compound & space group & system & functional & min. optical phonon freq. at Γ (imag. as negative) [cm-1] \\
\hline
TaPd5 & Cmmm & +2.4% biaxial strain in the (010) plane, other dimensions held & HSE & 66.69 \\
Heusler TaCo₂Al & - & -1.5% [110] uniaxial strain & GGA-PBEsol & 196.6 \\